Formula, Symmetry, System, Functional, Result, experiment
orthorhombic SrGdCuTe2S, "Cmcm, orthorhombic", -, DFT-HSE06, calculated minimum direct energy gap 1.68 eV; calculated band gap in the presence of spin-orbit coupling 0.98 eV, -
monoclinic Ca4LaO(BO3)3, "Cm, monoclinic", -, DFT-r2SCAN, powder SHG coefficient 1.43 pm/V; d_max for E(2ω) ∥ E(ω) 2.16 pm/V; Miller δ 0.165 pm/V, -
monoclinic Na3InCr2S6, "C2/m, monoclinic", -, DFT-r2SCAN, cell volume per atom 18.9 Å³ per atom, -
tetragonal TmNi4As2, "P42/mnm, tetragonal", -, DFT-r2SCAN, volume-normalized absorption cross section of a small nanosphere in water (400–700 nm) 21 μm²/μm³; volume-normalized absorption cross section of a small nanosphere in water (700–1350 nm) 6.6 μm²/μm³, -
CrBr2, C2/m, at 300 K, r2SCAN+U+rVV10, ω at 50% κph accumulation 49 cm⁻¹; ω at 90% κph accumulation 104 cm⁻¹, -
tetragonal PdNiGe, "P4/nmm, tetragonal", "Au(Pd), 12.5% Au", DFT-PBEsol, DOS near EF (about ±0.4 eV) 0.310 states/eV per atom, -
hexagonal Ti6Si2B, "P-62m, hexagonal", (10-10) slab, DFT-r2SCAN, surface energy per unit area 2.54 J/m^2, -
hexagonal CdS(11-20) covered by cubic BaF2(111), -, -, r2SCAN+rVV10 with HSE06 band edges, ΔEv (BaF2 relative to CdS) -3.21 eV; ΔEc (BaF2 relative to CdS) 3.43 eV, -
TaMoSe2S2, P-6m2, -, r2SCAN+rVV10, bulk modulus 53 GPa, -
PtGe2–GaSb(001) interface, -, -, DFT-r2SCAN, interface energy per unit area 0.37 J/m^2, -
rhombohedral SrNiTi(PO4)3, "R3, rhombohedral", -, r2SCAN+U, bulk modulus 52 GPa, -
orthorhombic Hf2Al3, "Fdd2, orthorhombic", -, DFT-r2SCAN, rigidity modulus 74.9 GPa; modulus of elasticity in tension 187 GPa; Poisson's ratio (μ) 0.25; mass density 8.10 g/cm3; modulus of hydrostatic compression 122 GPa; Ranganathan–Ostoja-Starzewski anisotropy index 0.36, density 8.036 g/cm³ (X-ray)